{"formula": "Zr2CoCu", "sg": "Fm-3m", "xc": "r²SCAN", "unit cell volume [Å³]": 271.5, "number of atoms in the cell": 16}
{"formula": "CoMn5", "sg": "P4/mmm", "xc": "r²SCAN", "unit cell volume (Z = 1) [Å³]": 82.02}
{"formula": "wurtzite gallium antimonide", "xc": "r²SCAN", "unit cell volume (Z = 2) [Å³]": 115.2}
{"formula": "YCsSe3O8", "sg": "P-1", "xc": "r²SCAN", "unit-cell volume [Å³]": 449.3, "number of formula units Z": 2, "volume per atom [Å³]": 17.28}
{"formula": "VTaC", "sg": "P3m1", "xc": "PBE", "unit cell volume [Å³]": 37.68, "number of formula units Z": 1}
{"formula": "Zn4RhZr5", "sg": "P4/mmm", "xc": "PET-OMat-S (machine-learned potential)", "cell volume [Å³]": 184.9, "number of atoms in the cell": 10}
{"formula": "TiN", "sg": "P63/mmc", "xc": "HSE12", "cell volume V [Å³]": 38.59, "number of atoms in the cell": 4, "volume per atom [Å³]": 9.649}
{"formula": "Na", "sg": "R-3m", "xc": "PET-MAD-S 1.6 (machine-learned potential)", "unit cell volume (hexagonal axes, 3 atoms) [Å³]": 112.9, "volume per atom [Å³]": 37.63}